NiPtCo$_{2}$ [No. 139] / DFT-PBEsol / volume of the conventional unit cell 93.71 Å³ / number of atoms in the cell 8
CaLa2VO6 [R-3] / DFT-HSE06 / volume of the conventional unit cell (hexagonal axes, Z = 3) 397.0 Å³
Zn$_{6}$STe$_{5}$ [No. 115] / DFT-PBEsol / volume of the conventional unit cell (12 atoms) 316.0 Å³
NbVO$_{4}$ [No. 115] / DFT-PBE / volume of the conventional unit cell (Z = 1) 61.58 Å³